Formula	Space group	Method	Result
Sn₂Al₃AuSc₃	P-62m, No. 189	r2SCAN	field gradient Vzz (Sc) -0.12 ×10²¹ V/m²; field gradient's asymmetry (Sc) 0.84; quadrupole coupling size (Sc) 0.654 MHz; highest NQR line (Sc) 0.130 MHz; field gradient Vzz (Al) -0.84 ×10²¹ V/m²; field gradient's asymmetry (Al) 0.76
TaHf₄ScGe₄	P4/m, No. 83	r2SCAN	field gradient Vzz (Sc) -0.04 ×10²¹ V/m²; field gradient Vzz (Hf) -4.10 ×10²¹ V/m²; field gradient's asymmetry (Hf) 0.53; quadrupole coupling size (Hf) 334 MHz; highest NQR line (Hf) 69.5 MHz; field gradient Vzz (Ta) -2.83 ×10²¹ V/m²
La2AgGa7	P-4m2	r2SCAN	field gradient Vzz (La) -4.09 ×10²¹ V/m²; field gradient's asymmetry (La) 0.90; quadrupole coupling size (La) 20.4 MHz; highest NQR line (La) 3.99 MHz; field gradient Vzz (Ag) -7.32 ×10²¹ V/m²; field gradient's asymmetry (Ag) 0.00
MnHf₄P₆O₂₄	R-3, No. 148	r²SCAN+U	field gradient Vzz (Mn) -3.59 ×10²¹ V/m²; field gradient's asymmetry (Mn) 0.00; quadrupole coupling size (Mn) 28.6 MHz; highest NQR line (Mn) 8.59 MHz; field gradient Vzz (P) -1.59 ×10²¹ V/m²; field gradient's asymmetry (P) 0.52
CoSbS₃	Pnma, No. 62	r2SCAN	field gradient Vzz (Co) -2.24 ×10²¹ V/m²; field gradient's asymmetry (Co) 0.03; quadrupole coupling size (Co) 22.7 MHz; highest NQR line (Co) 4.87 MHz; field gradient Vzz (Sb) -23.2 ×10²¹ V/m²; field gradient's asymmetry (Sb) 0.19
Bi₂Pb₃Se₆	R-3m, No. 166	r²SCAN+rVV10	field gradient Vzz (Bi) 0.39 ×10²¹ V/m²; field gradient's asymmetry (Bi) 0.00; quadrupole coupling size (Bi) 4.02 MHz; highest NQR line (Bi) 0.669 MHz
tetragonal potassium manganese fluoride	I4/mcm, No. 140	r²SCAN+U	field gradient Vzz (K) -0.89 ×10²¹ V/m²; field gradient's asymmetry (K) 0.00; quadrupole coupling size (K) 1.29 MHz; highest NQR line (K) 0.646 MHz; field gradient Vzz (Mn) 0.24 ×10²¹ V/m²; field gradient's asymmetry (Mn) 0.00
Ga₃Rh₄MgSr₂	P-4m2, No. 115	r2SCAN	field gradient Vzz (Sr) 0.34 ×10²¹ V/m²; field gradient's asymmetry (Sr) 0.59; quadrupole coupling size (Sr) 2.49 MHz; highest NQR line (Sr) 0.404 MHz; field gradient Vzz (Mg) 0.46 ×10²¹ V/m²; field gradient's asymmetry (Mg) 0.00
ScNiZn4	C2/m	r2SCAN	field gradient Vzz (Sc) 3.40 ×10²¹ V/m²; field gradient's asymmetry (Sc) 0.35; quadrupole coupling size (Sc) 18.1 MHz; highest NQR line (Sc) 3.83 MHz; field gradient Vzz (Ni) 1.85 ×10²¹ V/m²; field gradient's asymmetry (Ni) 0.72
Ba(C₂H₂O₄)(C₂O₄)·2H₂O	C2/c, No. 15	r²SCAN+rVV10	field gradient Vzz (Ba) -8.36 ×10²¹ V/m²; field gradient's asymmetry (Ba) 0.86; quadrupole coupling size (Ba) 47.7 MHz; highest NQR line (Ba) 26.6 MHz
Co₂TaSc₂	Immm, No. 71	r2SCAN	field gradient Vzz (Sc) -2.84 ×10²¹ V/m²; field gradient's asymmetry (Sc) 0.55; quadrupole coupling size (Sc) 15.1 MHz; highest NQR line (Sc) 3.13 MHz; field gradient Vzz (Ta) 27.4 ×10²¹ V/m²; field gradient's asymmetry (Ta) 0.62
WCrIr6	P4/mmm	r2SCAN	field gradient Vzz (W) -1.61 ×10²¹ V/m²; field gradient's asymmetry (W) 0.00; field gradient's asymmetry (Cr) 0.00
Cu₂NdSi₂	I4/mmm, No. 139	r2SCAN	field gradient Vzz (Cu) -1.46 ×10²¹ V/m²; field gradient's asymmetry (Cu) 0.00; quadrupole coupling size (Cu) 7.76 MHz; highest NQR line (Cu) 3.88 MHz; field gradient Vzz (Si) 1.67 ×10²¹ V/m²; field gradient's asymmetry (Si) 0.00
SrMgAl4	P6/mmm	r2SCAN	field gradient Vzz (Sr) -1.54 ×10²¹ V/m²; field gradient's asymmetry (Sr) 0.00; quadrupole coupling size (Sr) 11.4 MHz; highest NQR line (Sr) 1.90 MHz; field gradient Vzz (Mg) -0.05 ×10²¹ V/m²; field gradient's asymmetry (Mg) 0.00
V₂B	I4/mcm, No. 140	r2SCAN	field gradient Vzz (V) 2.28 ×10²¹ V/m²; field gradient's asymmetry (V) 0.36; quadrupole coupling size (V) 2.86 MHz; highest NQR line (V) 0.606 MHz; field gradient Vzz (B) 1.26 ×10²¹ V/m²; field gradient's asymmetry (B) 0.00
TaRb₂Te₃	P-1, No. 2	r²SCAN+rVV10	field gradient Vzz (Ta) -23.4 ×10²¹ V/m²; field gradient's asymmetry (Ta) 0.57; quadrupole coupling size (Ta) 1797 MHz; highest NQR line (Ta) 372 MHz
RuCa₂Si₂	C2/m, No. 12	r2SCAN	field gradient Vzz (Ru) -3.19 ×10²¹ V/m²; field gradient's asymmetry (Ru) 0.13; quadrupole coupling size (Ru) 35.5 MHz; highest NQR line (Ru) 10.6 MHz
BiAg₄Sb	F-43m, No. 216	r2SCAN	field gradient Vzz (Ag) -10.5 ×10²¹ V/m²; field gradient's asymmetry (Ag) 0.00; field gradient Vzz (Bi) 0.00 ×10²¹ V/m²; field gradient Vzz (Sb) 0.00 ×10²¹ V/m²
VBiCsCl₆	P312, No. 149	r²SCAN+U+rVV10	field gradient Vzz (Cl) -7.92 ×10²¹ V/m²; field gradient's asymmetry (Cl) 0.76; quadrupole coupling size (Cl) 15.6 MHz; highest NQR line (Cl) 8.54 MHz
Mn2Cr(PO4)3	C2/c	r²SCAN+U	field gradient Vzz (Mn) -7.09 ×10²¹ V/m²; field gradient's asymmetry (Mn) 0.48; quadrupole coupling size (Mn) 56.6 MHz; highest NQR line (Mn) 16.3 MHz; field gradient Vzz (Cr) -3.72 ×10²¹ V/m²; field gradient's asymmetry (Cr) 0.57
La2Pt9Al16	Immm	r2SCAN	field gradient Vzz (La) -9.16 ×10²¹ V/m²; field gradient's asymmetry (La) 0.05; quadrupole coupling size (La) 45.6 MHz; highest NQR line (La) 9.77 MHz
Cu₂RhMg	P4/mmm, No. 123	r2SCAN	field gradient Vzz (Mg) 1.33 ×10²¹ V/m²; field gradient's asymmetry (Mg) 0.00; quadrupole coupling size (Mg) 6.42 MHz; highest NQR line (Mg) 1.93 MHz; field gradient Vzz (Rh) -3.78 ×10²¹ V/m²; field gradient's asymmetry (Rh) 0.00
AgSbSe₂ (silver antimony selenide)	C2/c, No. 15	r²SCAN+rVV10	field gradient Vzz (Ag) -11.5 ×10²¹ V/m²; field gradient's asymmetry (Ag) 0.61; field gradient Vzz (Sb) -11.3 ×10²¹ V/m²; field gradient's asymmetry (Sb) 0.48; quadrupole coupling size (Sb) 149 MHz; highest NQR line (Sb) 42.9 MHz
Ta5NbIr2	P-4m2	r2SCAN	field gradient Vzz (Nb) 8.17 ×10²¹ V/m²; field gradient's asymmetry (Nb) 0.00; quadrupole coupling size (Nb) 63.2 MHz; highest NQR line (Nb) 10.5 MHz
AcCrOSe2	C2/m	r2SCAN	field gradient Vzz (Ac) 20.5 ×10²¹ V/m²; field gradient's asymmetry (Ac) 0.63; field gradient Vzz (O) 4.02 ×10²¹ V/m²; field gradient's asymmetry (O) 0.19; quadrupole coupling size (O) 2.49 MHz; highest NQR line (O) 0.741 MHz
LaHfPd6	P4/mmm	r2SCAN	field gradient Vzz (La) -0.96 ×10²¹ V/m²; field gradient's asymmetry (La) 0.00; quadrupole coupling size (La) 4.77 MHz; highest NQR line (La) 1.02 MHz; field gradient Vzz (Hf) -3.29 ×10²¹ V/m²; field gradient's asymmetry (Hf) 0.00
Sr2Pt4GeSi3	P-4m2	r2SCAN	field gradient Vzz (Sr) 2.20 ×10²¹ V/m²; field gradient's asymmetry (Sr) 0.20; quadrupole coupling size (Sr) 16.3 MHz; highest NQR line (Sr) 2.70 MHz; field gradient Vzz (Ge) -8.57 ×10²¹ V/m²; field gradient's asymmetry (Ge) 0.00
BaGdF₅ (barium gadolinium fluoride)	C2/c, No. 15	r2SCAN	field gradient Vzz (Ba) 5.81 ×10²¹ V/m²; field gradient's asymmetry (Ba) 0.71; quadrupole coupling size (Ba) 33.2 MHz; highest NQR line (Ba) 17.9 MHz; field gradient Vzz (Gd) 9.98 ×10²¹ V/m²; field gradient's asymmetry (Gd) 0.69
PuMn₂O₆	Pnnm, No. 58	r²SCAN+U	field gradient Vzz (Mn) -2.02 ×10²¹ V/m²; field gradient's asymmetry (Mn) 0.40; quadrupole coupling size (Mn) 16.1 MHz; highest NQR line (Mn) 4.69 MHz
Cu₂Pd₅V	Pbam, No. 55	r2SCAN	field gradient Vzz (V) 2.04 ×10²¹ V/m²; field gradient's asymmetry (V) 0.99; quadrupole coupling size (V) 2.56 MHz; highest NQR line (V) 0.491 MHz; field gradient Vzz (Cu) -1.47 ×10²¹ V/m²; field gradient's asymmetry (Cu) 0.12
CaAs₂S₄	P1, No. 1	r²SCAN+rVV10	field gradient Vzz (Ca) -1.38 ×10²¹ V/m²; field gradient's asymmetry (Ca) 0.13; quadrupole coupling size (Ca) 1.36 MHz; highest NQR line (Ca) 0.292 MHz
TiPu₂Tl₃S₆	C2/m, No. 12	r2SCAN	field gradient Vzz (Ti) 6.17 ×10²¹ V/m²; field gradient's asymmetry (Ti) 0.31; quadrupole coupling size (Ti) 36.8 MHz; highest NQR line (Ti) 7.81 MHz